MnCoGa (I4mm)
functional: PET-OMat-S (machine-learned potential)
unit-cell volume (Z = 2): 76.56 Å³

InSb2GaAlAs5 (Cm)
functional: HSE06
unit-cell volume: 548.8 Å³
number of atoms in the cell: 20
volume per atom: 27.44 Å³

CdHg2Te3 (Cmc2_1)
functional: PBEsol
unit-cell volume (24 atoms): 828.2 Å³

K4MoCO6 (C2)
functional: r²SCAN
unit-cell volume: 405.3 Å³
number of atoms in the cell: 24
volume per atom: 16.89 Å³

Ti4Mo2AlSn (R-3m)
functional: optB86b-vdW
unit-cell volume (hexagonal axes): 391.6 Å³
number of atoms in the cell: 24

Mg2Zn2Ta2O9 (P3c1)
functional: r2SCAN+rVV10
unit-cell volume: 322.5 Å³
number of formula units Z: 2
volume per atom: 10.75 Å³

CaLaPd2 (Amm2)
functional: r²SCAN
unit-cell volume: 195.4 Å³
number of atoms in the cell: 8

Na3AuO (Pm-3m)
functional: SevenNet-0 (machine-learned potential)
unit-cell volume (5 atoms): 99.86 Å³

Ti4Ge2Ni5Si (C2)
functional: PBEsol
unit-cell volume (Z = 2): 314.5 Å³
volume per atom: 13.10 Å³

ScSi2TaO8 (I-4m2)
functional: MACE-MPA-0+D3(BJ) (machine-learned potential)
unit-cell volume (Z = 2): 254.0 Å³

Ba2GaTaO6 (Fm-3m)
functional: PBEsol
unit-cell volume (40 atoms): 518.5 Å³
volume per atom: 12.96 Å³

Ga4Sn (C2/m)
functional: PET-OMat-S (machine-learned potential)
remark: doubtful: it relaxed to a cell whose proportions differ from the given one's by over 8%
unit-cell volume (Z = 2): 219.6 Å³

Cd2HgBe2S5 (R3m)
functional: TM
unit-cell volume (hexagonal axes, 30 atoms): 611.6 Å³
volume per atom: 20.39 Å³

Rb2LiAlF6 (P-3m1)
functional: SevenNet-l3i5 (machine-learned potential)
unit-cell volume (10 atoms): 157.4 Å³

triclinic CuWO4 (P-1)
functional: r2SCAN+U+rVV10
unit-cell volume: 131.0 Å³
number of formula units Z: 2
volume per atom: 10.92 Å³

1T-HfS2 (P-3m1)
functional: PBE+D3(BJ)
unit-cell volume: 64.53 Å³
number of formula units Z: 1

Sr2Mg2Pd2SnGe3 (C2)
functional: PBEsol
unit-cell volume: 427.4 Å³
number of atoms in the cell: 20

WRh2Ni (Amm2)
functional: PBEsol
unit-cell volume: 210.9 Å³
number of atoms in the cell: 16

monoclinic V6C5 (C2/m)
functional: PBE
unit-cell volume (Z = 2): 215.2 Å³

Ni2P2O7 (C2/m)
functional: r2SCAN+U
unit-cell volume: 231.4 Å³
number of formula units Z: 2
volume per atom: 10.52 Å³

PdPtCu2 (Fm-3m)
functional: r²SCAN
unit-cell volume (Z = 4): 213.0 Å³

Ni3PtAl4 (R3)
functional: r²SCAN
unit-cell volume (hexagonal axes, Z = 3): 305.0 Å³

NbZn2Al (P4/mmm)
functional: r²SCAN
unit-cell volume: 60.09 Å³
number of formula units Z: 1

Ti2InCN2 (Cm)
functional: PBE
unit-cell volume (Z = 4): 266.1 Å³

Li5TaO5 (C2/m)
functional: PBE
unit-cell volume: 218.5 Å³
number of formula units Z: 2

KBaSb (F-43m)
functional: r2SCAN-L
unit-cell volume (12 atoms): 552.0 Å³
volume per atom: 46.00 Å³

Sc3AlN4 (P-43m)
functional: HSE06
unit-cell volume: 106.6 Å³
number of formula units Z: 1

LaNi3Zn2 (P6/mmm)
functional: PBEsol
unit-cell volume (6 atoms): 89.46 Å³

K2ZnSnTe4 (I-42m)
functional: r2SCAN+rVV10
unit-cell volume: 521.0 Å³
number of atoms in the cell: 16
volume per atom: 32.56 Å³

chalcopyrite ZnSnAs2
functional: PBE
unit-cell volume: 420.3 Å³
number of atoms in the cell: 16
volume per atom: 26.27 Å³

NaSr2(SO4)2(OH) (P3121)
functional: r²SCAN
unit-cell volume (Z = 3): 583.6 Å³

TiWAl10 (P312)
functional: PET-OMat-S (machine-learned potential)
unit-cell volume (12 atoms): 189.4 Å³
volume per atom: 15.78 Å³